FeNiCo16 (C2/m) by r2SCAN -> density 8.979 g/cm3, mean NN distance 2.465 Å, a-axis length 8.242 Å, b 7.451 Å, c-axis length 7.049 Å, interaxial angle β in the conventional cell 115.4 degrees
RbSbF4 (C2, monoclinic), on the lattice of CsSbF4 by mBJ (remark: doubtful) -> m_e* 1.83 m_e
IrKCl2F4 (P42/mcm, tetragonal) by r2SCAN -> magnetic moment 0.00 Bohr magnetons per atom
Cr4TaHf (F-43m, cubic) by r2SCAN -> G 89.1 GPa, Young modulus 237 GPa, lateral contraction ratio ν 0.33, density 11.1 g/cm3, modulus of hydrostatic compression 231 GPa, A_U 0.06